Simulation summary

Sr (001) on baddeleyite-structured ZrO2 (001) was studied in r2SCAN+rVV10, where its interfacial distance equals 1.58 angstrom.